{"compound": "Cr4Si4O13", "space_group": "P-1", "method": "r²SCAN+U", "magnetic moment [μB per atom]": 0.00}
{"compound": "monoclinic Nd2BC", "space_group": "No. 12", "method": "rev-vdW-DF2", "remark": "4f moments left out", "magnetic moment [μB per atom]": 0.00}
{"compound": "rhombohedral HfNb2C2", "space_group": "No. 166", "method": "DFT (r2SCAN)", "magnetic moment [μB per atom]": 0.00}
{"compound": "cubic VMnFeMg", "space_group": "No. 216", "method": "WC", "remark": "doubtful", "magnetic moment [μB per atom]": 0.49}
{"compound": "rhombohedral MoCl3", "space_group": "No. 167", "method": "hybrid DFT (HSE06)", "remark": "not the ground state; doubtful: two programs disagree under PBEsol", "magnetic moment [μB per atom]": 0.75}
{"compound": "tetragonal Sr5Cu2Zn", "space_group": "No. 140", "method": "DFT (r2SCAN)", "magnetic moment [μB per atom]": 0.03}
{"compound": "monoclinic Ba3AgSn3", "space_group": "No. 12", "method": "r²SCAN+rVV10", "magnetic moment [μB per atom]": 0.00}
{"compound": "monoclinic K2Cu2PaSe4", "space_group": "No. 12", "method": "r²SCAN+rVV10", "magnetic moment [μB per atom]": 0.00}
{"compound": "hexagonal MnCdSe2", "space_group": "No. 187", "system": "(4,4) superlattice", "method": "DFT-PBEsol", "remark": "not the ground state", "magnetic moment [μB per atom]": 1.02}
{"compound": "tetragonal Sc2As", "space_group": "No. 129", "method": "DFT (r2SCAN)", "magnetic moment [μB per atom]": 0.11}
{"compound": "tetragonal V3Mn2Rh", "space_group": "No. 123", "method": "DFT (r2SCAN)", "magnetic moment [μB per atom]": 0.12}
{"compound": "hexagonal K2Ca3Rh9P7", "space_group": "No. 174", "method": "r²SCAN+rVV10", "magnetic moment [μB per atom]": 0.00}
{"compound": "tetragonal V2FePd5", "space_group": "No. 139", "method": "BEEF-vdW", "magnetic moment [μB per atom]": 0.47}
{"compound": "tetragonal Ti2CuZn", "space_group": "No. 123", "method": "DFT (r2SCAN)", "magnetic moment [μB per atom]": 0.00}
{"compound": "monoclinic GaAl2N3", "space_group": "No. 8", "method": "DFT (r2SCAN)", "magnetic moment [μB per atom]": 0.00}
{"compound": "orthorhombic MnCoB", "space_group": "No. 69", "method": "DFT (r2SCAN)", "magnetic moment [μB per atom]": 0.63}